Formula	Space group	Theory	Total energy relative to the CaF₂-type structure [meV/atom]
BaF2	P63/mmc	DFT (PBEsol)	117.0